With r2SCAN, we obtain for Ti6MoGa (space group P-6m2, no. 187) an E_hull of 130 meV atom⁻¹, a cohesive energy (E_coh) of 4.65 eV per atom, a DOS at E_F of 0.94 per eV per atom, a band value of the electronic specific heat coefficient of 17.76 mJ/(mol K²) and a calculated density of 5.68 g cm⁻³.

Calculations on Mg3Ir2PtIn3 (space group P-62m) with r2SCAN yield an E_hull of 82 meV atom⁻¹, a cohesive energy (E_coh) of 4.01 eV per atom, a DOS at E_F of 0.42 per eV per atom, a band value of the electronic specific heat coefficient of 8.91 mJ/(mol K²), a calculated density of 10.4 g cm⁻³ and a formation enthalpy with spin-orbit coupling of -0.404 eV per atom.

With r2SCAN, we obtain for Mg2Ir3PdSn4 (space group P-4m2, no. 115) an E_hull of 235 meV atom⁻¹, a cohesive energy (E_coh) of 4.39 eV per atom, a DOS at E_F of 0.39 per eV per atom, a band value of the electronic specific heat coefficient of 9.2 mJ/(mol K²), a calculated density of 9.80 g cm⁻³ and a formation enthalpy with spin-orbit coupling of -0.176 eV per atom.

Calculations on KPt3O6 (space group Cmmm, no. 65) with r2SCAN yield an E_hull of 43 meV atom⁻¹, a cohesive energy (E_coh) of 4.29 eV per atom, a DOS at E_F of 0.15 per eV per atom, a band value of the electronic specific heat coefficient of 3.5 mJ/(mol K²), a calculated density of 9.84 g cm⁻³ and a formation enthalpy with spin-orbit coupling of -0.818 eV per atom.

Calculations on MnFeSi (space group P3m1, no. 156) with r2SCAN yield an E_hull of 133 meV atom⁻¹, a cohesive energy (E_coh) of 4.41 eV per atom, a DOS at E_F of 0.32 per eV per atom, a band value of the electronic specific heat coefficient of 2.28 mJ/(mol K²) and a calculated density of 7.21 g cm⁻³.

With r2SCAN, we obtain for LaNi2Si2N (space group I4/mmm, no. 139) an E_hull of 25 meV atom⁻¹, a cohesive energy (E_coh) of 5.53 eV per atom, a DOS at E_F of 0.49 per eV per atom, a band value of the electronic specific heat coefficient of 6.96 mJ/(mol K²) and a calculated density of 6.28 g cm⁻³.

With r2SCAN, we obtain for Sr3Mg2Au3Sn (space group Amm2, no. 38) an E_hull of 49 meV atom⁻¹, a cohesive energy (E_coh) of 3.16 eV per atom, a DOS at E_F of 0.56 per eV per atom, a band value of the electronic specific heat coefficient of 11.79 mJ/(mol K²), a calculated density of 7.14 g cm⁻³ and a formation enthalpy with spin-orbit coupling of -0.685 eV per atom.

Calculations on YPt5Al2 (space group I4/mmm, no. 139) with r2SCAN yield an E_hull of 0.0 meV atom⁻¹, a cohesive energy (E_coh) of 6.10 eV per atom, a DOS at E_F of 0.20 per eV per atom, a band value of the electronic specific heat coefficient of 3.68 mJ/(mol K²), a calculated density of 14.7 g cm⁻³ and a formation enthalpy with spin-orbit coupling of -1.098 eV per atom.

Calculations on LaMg2InSn (space group Cmcm) with r2SCAN yield an E_hull of 101 meV atom⁻¹, a cohesive energy (E_coh) of 3.03 eV per atom, a DOS at E_F of 0.34 per eV per atom, a band value of the electronic specific heat coefficient of 4.05 mJ/(mol K²), a calculated density of 5.31 g cm⁻³ and a formation enthalpy with spin-orbit coupling of -0.428 eV per atom.

Calculations on TiPd2Au4 (space group C2/m, no. 12) with r2SCAN yield an E_hull of 0.0 meV atom⁻¹, a cohesive energy (E_coh) of 4.14 eV per atom, a DOS at E_F of 0.49 per eV per atom, a band value of the electronic specific heat coefficient of 8.05 mJ/(mol K²), a calculated density of 15.22 g cm⁻³ and a formation enthalpy with spin-orbit coupling of -0.355 eV per atom.

With r2SCAN, we obtain for Y3Co8Ni (space group R-3m) an E_hull of 51 meV atom⁻¹, a cohesive energy (E_coh) of 4.67 eV per atom, a DOS at E_F of 0.83 per eV per atom, a band value of the electronic specific heat coefficient of 23.4 mJ/(mol K²) and a calculated density of 7.50 g cm⁻³.

With r2SCAN, we obtain for Sc4SnCBi (space group Cmcm, no. 63) an E_hull of 35 meV atom⁻¹, a cohesive energy (E_coh) of 5.03 eV per atom, a DOS at E_F of 0.71 per eV per atom, a band value of the electronic specific heat coefficient of 11.69 mJ/(mol K²), a calculated density of 5.73 g cm⁻³ and a formation enthalpy with spin-orbit coupling of -0.837 eV per atom.

With r2SCAN, we obtain for Hf4AlSn (space group I422, no. 97) an E_hull of 29 meV atom⁻¹, a cohesive energy (E_coh) of 5.74 eV per atom, a DOS at E_F of 0.55 per eV per atom, a band value of the electronic specific heat coefficient of 7.80 mJ/(mol K²), a calculated density of 11.26 g cm⁻³ and a formation enthalpy with spin-orbit coupling of -0.357 eV per atom.

Calculations on SrSb3 (space group C2/m, no. 12) with r2SCAN+rVV10 yield an E_hull of 3 meV atom⁻¹, a cohesive energy (E_coh) of 3.19 eV per atom, a DOS at E_F of 0.15 per eV per atom, a band value of the electronic specific heat coefficient of 1.44 mJ/(mol K²), a calculated density of 5.84 g cm⁻³ and a formation enthalpy with spin-orbit coupling of -0.612 eV per atom.

Calculations on K2UZr2S6 (space group C2/m, no. 12) with r2SCAN+rVV10 yield an E_hull of 28 meV atom⁻¹, a cohesive energy (E_coh) of 5.29 eV per atom, a DOS at E_F of 0.38 per eV per atom, a band value of the electronic specific heat coefficient of 9.9 mJ/(mol K²), a calculated density of 4.10 g cm⁻³ and a formation enthalpy with spin-orbit coupling of -1.804 eV per atom.

With r2SCAN, we obtain for CeY3N4 (space group P2/c, no. 13) an E_hull of 11 meV atom⁻¹, a cohesive energy (E_coh) of 6.32 eV per atom, a DOS at E_F of 0.39 per eV per atom, a band value of the electronic specific heat coefficient of 7.44 mJ/(mol K²) and a calculated density of 6.38 g cm⁻³.

Calculations on YCo3Cu2 (space group P6/mmm) with r2SCAN yield an E_hull of 43 meV atom⁻¹, a cohesive energy (E_coh) of 4.44 eV per atom, a DOS at E_F of 0.44 per eV per atom, a band value of the electronic specific heat coefficient of 6.24 mJ/(mol K²) and a calculated density of 7.72 g cm⁻³.

Calculations on HfTa3V8 (space group P3m1) with r2SCAN yield an E_hull of 16 meV atom⁻¹, a cohesive energy (E_coh) of 5.72 eV per atom, a DOS at E_F of 1.19 per eV per atom, a band value of the electronic specific heat coefficient of 33.6 mJ/(mol K²), a calculated density of 10.29 g cm⁻³ and a formation enthalpy with spin-orbit coupling of -0.092 eV per atom.

Calculations on La2ScSb2 (space group P4/mbm, no. 127) with r2SCAN+rVV10 yield an E_hull of 86 meV atom⁻¹, a cohesive energy (E_coh) of 4.80 eV per atom, a DOS at E_F of 0.86 per eV per atom, a band value of the electronic specific heat coefficient of 10.10 mJ/(mol K²), a calculated density of 6.26 g cm⁻³ and a formation enthalpy with spin-orbit coupling of -1.150 eV per atom.

Calculations on Ba4Y2Cu6NiO15 (space group Cm, no. 8) with r2SCAN+U yield an E_hull of 17 meV atom⁻¹, a DOS at E_F of 0.16 per eV per atom, a band value of the electronic specific heat coefficient of 10.6 mJ/(mol K²) and a calculated density of 6.26 g cm⁻³.

With r2SCAN, we obtain for CaRhO3 (space group P6322, no. 182) an E_hull of 63 meV atom⁻¹, a cohesive energy (E_coh) of 5.06 eV per atom, a DOS at E_F of 0.30 per eV per atom, a band value of the electronic specific heat coefficient of 3.50 mJ/(mol K²) and a calculated density of 4.75 g cm⁻³.

With r2SCAN, we obtain for TaRh3 (space group R-3m, no. 166) an E_hull of 16 meV atom⁻¹, a cohesive energy (E_coh) of 6.70 eV per atom, a DOS at E_F of 0.50 per eV per atom, a band value of the electronic specific heat coefficient of 4.68 mJ/(mol K²), a calculated density of 14.09 g cm⁻³ and a formation enthalpy with spin-orbit coupling of -0.633 eV per atom.

With r2SCAN, we obtain for CsCl-type CuBe an E_hull of 0.0 meV atom⁻¹, a cohesive energy (E_coh) of 3.96 eV per atom, a DOS at E_F of 0.23 per eV per atom, a band value of the electronic specific heat coefficient of 1.10 mJ/(mol K²) and a calculated density of 6.31 g cm⁻³.

Calculations on HfPtAu (space group P4/nmm) with r2SCAN yield an E_hull of 0.0 meV atom⁻¹, a cohesive energy (E_coh) of 6.13 eV per atom, a DOS at E_F of 0.29 per eV per atom, a band value of the electronic specific heat coefficient of 2.04 mJ/(mol K²), a calculated density of 17.77 g cm⁻³ and a formation enthalpy with spin-orbit coupling of -0.979 eV per atom.